DFT results

At the optB88-vdW level, the Ru-Ni-Al compound Ru₄NiAl₅ (space group P4/mmm) shows a unit-cell volume of 132.6 Å³, a number of atoms in the cell of 10 and a volume per atom of 13.26 Å³.

At the GGA-PBEsol level, the U-Pd-Pt compound UPdPt₄ (space group F4̄3m) shows a unit-cell volume of 402.5 Å³, a number of formula units Z of 4 and a volume per atom of 16.77 Å³.

According to PET-OMAD-S (machine-learned potential), MgC2 (space group P42/mnm) has a unit-cell volume of 75.89 Å³ and a number of atoms in the cell of 6.

According to PET-OMat-S (machine-learned potential), PbCdTe2 (space group R3m) has a unit-cell volume (hexagonal axes, 24 atoms) of 1003 Å³.